First-principles data

When FeRhTi₂ in P4/mmm, #123 is calculated with r2SCAN, the Drude plasma frequency is 4.26 eV, the √⟨v_F²⟩ is 4.12 ×10⁵ m/s, the interconnect figure of merit ρλ is 11.7 ×10⁻¹⁶ Ω m², the lowest Drude plasma frequency is 4.05 eV, the highest plasma frequency ωp in any direction is 4.66 eV and the resistivity–mean free path product along the best axis is 10.4 ×10⁻¹⁶ Ω m². When tungstenite (S₂W) in P6₃/mmc, #194 (ε = +2.25% along [112̄0], all other strain components zero) is calculated with PET-OMat-S+D3(BJ) (machine-learned potential), the strain energy per atom is 6.164 meV per atom and the uniaxial normal stress (compression negative) is 4.842 GPa. When B₂MgO₆Pt in R3̄, #148 is calculated with r2SCAN, the platinum 5d occupation number per atom is 7.7, the occupied Pt 5d band center relative to the valence band maximum is -3.45 eV, the boron 2p occupation number per atom is 1.0, the occupied B 2p band center relative to the valence band maximum is -5.49 eV, the oxygen 2p occupation number per atom is 5.0 and the occupied O 2p band center relative to the valence band maximum is -3.95 eV. When chalcopyrite As₂MgSi is calculated with r2SCAN, the Mg RMS displacement per axis at 0 K is 0.061 angstrom, the Si RMS displacement per axis at 0 K is 0.049 angstrom and the As RMS displacement per axis at 0 K is 0.043 angstrom. We ran r²SCAN+U and HSE06 on V3Mo(PO4)6 in P1 (remark: signs depend on the cell's orientation) and found that its piezoelectric constant e31 is 0.22 C m⁻², its piezoelectric constant e32 is 0.06 C m⁻², its piezoelectric constant e33 is 0.09 C m⁻², its piezoelectric constant e34 is 0.00 C m⁻², its piezoelectric constant e35 is -0.07 C m⁻² and its piezoelectric constant e36 is -0.04 C m⁻². When Ca₂F₇Sr in C2/m, #12 is calculated with HSE06, the theoretical smallest direct band-gap energy Eg,dir is 2.85 eV. We ran r²SCAN+rVV10 on arsenopyrite-type AsOsS (temperature: 300) and found that its phonon thermal conductivity κph in the direction where it is highest, from the Boltzmann equation with r2SCAN at 300 K is 44.89 W m⁻¹ K⁻¹, its isotopically pure average lattice thermal conductivity at 300 K (r2SCAN, BTE) is 40.33 W m⁻¹ K⁻¹, its four-phonon contribution to the total scattering rate of heat-carrying phonons at 300 K (BTE, r2SCAN) is 1.4 %, its mean free path above which phonons carry half of the heat at 300 K (Boltzmann transport, r²SCAN) is 151.4 nm, its lattice contribution to the thermal conductivity along a at 300 K (Boltzmann transport, r2SCAN functional) is 38.70 W m⁻¹ K⁻¹ and its lattice thermal conductivity along the b axis at 300 K (BTE, r2SCAN) is 35.97 W m⁻¹ K⁻¹. We ran r2SCAN on HO₄PRb₂ in P2₁, #4 and found that its hole effective mass mh* at 7° from [100] is 16 m0. When Li₂O₄PdRb₂ in C2/m, #12 is calculated with r²SCAN shifted to the HSE06 gap, the principal index of refraction at λ = 589 nm with vibration direction 6° from c is 2.12, the refractive index at 589 nm nearly normal to the bc plane is 2.34 and the nb(589 nm) is 2.45. When Ag₃O₄P in Pmn2₁, #31 is calculated with r²SCAN with spin–orbit coupling, the r2SCAN+SOC band gap is 0.66 eV. We ran r²SCAN+rVV10 on GaSe₂Tl in I4/mcm, #140 and found that its distance to the convex hull is 0.0 meV per atom, its cohesive energy is 3.37 eV atom⁻¹, its theoretical density is 6.94 g/cm³ and its heat of formation with spin-orbit effects included is -0.637 eV atom⁻¹. In experiments on it, the density is 6.72 g/cm³ (TlSe type, high-pressure form II, directly measured density). When amorphous zinc indium oxide (Zn₀.₆₂In₀.₃₈O₁.₁₉) is calculated with r²SCAN+rVV10 (remark: a learned potential made the glass), the mass per unit volume is 6.13 g/cm³. When AuIrV₆ in Pm3̄, #200 is calculated with HSE06, the formation energy is -0.3 eV atom⁻¹. When N₁₁Si₆Sm₃ in P4bm, #100 is calculated with r2SCAN (remark: 4f levels left out), the theoretical smallest direct band-gap energy Eg,dir is 3.44 eV. When Cd3Zn2SeS3Te in Cm is calculated with HSE06, the highest Γ-point phonon frequency of the simulation cell is 310.7 cm^-1 and the mixing enthalpy with respect to Imm2 Cd₃Zn₂Se₄Te and Imm2 Cd₃Zn₂S₄Te is 0.549 meV per atom. We ran r²SCAN+U on O₃₁Sr₁₆V₈ in P1, #1 and found that its normalized volume derivative of the magnetic moment, (V/M)(dM/dV) is 0.32 and its incompressibility K is 124 GPa.